{"formula": "Zr5Ba5Ge2S19", "sg": "P21, no. 4", "xc": "r2SCAN", "unit-cell volume (62 atoms) [Å³]": 1530}
{"formula": "CrTaGe", "sg": "P-62m, no. 189", "xc": "r2SCAN", "unit-cell volume (Z = 3) [Å³]": 130.3}
{"formula": "Sn2OIF", "sg": "Ama2, no. 40", "xc": "r2SCAN", "conventional cell volume [Å³]": 463.8, "number of atoms in the cell": 20, "volume per atom [Å³]": 23.19}
{"formula": "VTiN2", "sg": "R-3m, no. 166", "xc": "MACE-MPA-0 (machine-learned potential)", "volume of the unit cell (hexagonal axes) [Å³]": 107.6, "number of atoms in the cell": 12}
{"formula": "GaFeRh2", "sg": "Fm-3m, no. 225", "xc": "r2SCAN", "volume of the unit cell [Å³]": 214.6, "number of atoms in the cell": 16}
{"formula": "RhRu5Sc6", "sg": "Immm, no. 71", "xc": "r2SCAN", "volume of the unit cell (24 atoms) [Å³]": 391.2, "volume per atom [Å³]": 16.30}
{"formula": "Ge3SiO8", "sg": "C2", "xc": "r2SCAN", "unit cell volume [Å³]": 348.5, "number of atoms in the cell": 24, "volume per atom [Å³]": 14.52}
{"formula": "Cd2SSe", "sg": "P-4m2", "xc": "revPBE+D3(BJ)", "cell volume V (4 atoms) [Å³]": 107.1, "volume per atom [Å³]": 26.79}
{"formula": "BaZnGeSe4", "sg": "Ama2", "xc": "r2SCAN+rVV10", "unit cell volume (28 atoms) [Å³]": 798.8}
{"formula": "CdBaAsF", "sg": "P4/nmm, no. 129", "xc": "r2SCAN+rVV10", "volume of the conventional unit cell [Å³]": 183.7, "number of atoms in the cell": 8}
{"formula": "CO2", "sg": "Pnma", "xc": "rVV10", "unit cell volume (12 atoms) [Å³]": 168.5}
{"formula": "PdY", "sg": "Cmcm, no. 63", "xc": "r2SCAN+rVV10", "unit-cell volume [Å³]": 176.1, "number of atoms in the cell": 8}
{"formula": "NbBiBa2O6", "sg": "R-3, no. 148", "xc": "PET-OMat-S (machine-learned potential)", "unit cell volume (hexagonal axes, 30 atoms) [Å³]": 489.9}
{"formula": "Sr2MgUO6", "sg": "C2/m", "xc": "r2SCAN", "conventional cell volume (20 atoms) [Å³]": 275.8, "volume per atom [Å³]": 13.79}
{"formula": "Sr4TiRuO8", "sg": "Cmmm", "xc": "SevenNet-l3i5 (machine-learned potential)", "unit cell volume (Z = 2) [Å³]": 393.3, "volume per atom [Å³]": 14.05}
{"formula": "Ta3ZrSi4", "sg": "Pm, no. 6", "xc": "RPBE", "volume of the unit cell [Å³]": 129.2, "number of atoms in the cell": 8}
{"formula": "Al8Mn3O18", "sg": "P-1, no. 2", "xc": "r2SCAN+U", "unit-cell volume [Å³]": 520.8, "number of atoms in the cell": 58}
{"formula": "NiRb2Br5", "sg": "I4mm, no. 107", "xc": "MACE-MPA-0 (machine-learned potential)", "unit cell volume (16 atoms) [Å³]": 576.4}
{"formula": "In2Ga2AlN5", "sg": "C2", "xc": "PBEsol", "cell volume V [Å³]": 253.1, "number of formula units Z": 2}
{"formula": "C12H16ClCuN4O5", "sg": "P-1, no. 2", "xc": "r2SCAN+rVV10", "unit cell volume [Å³]": 760.5, "number of formula units Z": 2}
{"formula": "WNa3Br6", "sg": "R-3, no. 148", "xc": "r2SCAN+rVV10", "unit cell volume (hexagonal axes, 30 atoms) [Å³]": 838.8}
{"formula": "Ga4InPAs4", "sg": "Cm, no. 8", "xc": "PET-OMAD-S (machine-learned potential)", "volume of the unit cell [Å³]": 463.7, "number of formula units Z": 2}
{"formula": "CuCa2O3", "sg": "Immm, no. 71", "xc": "LDA", "unit-cell volume [Å³]": 140.8, "number of atoms in the cell": 12}
{"formula": "simple cubic Si", "xc": "PBEsol", "unit cell volume [Å³]": 15.85, "number of atoms in the cell": 1}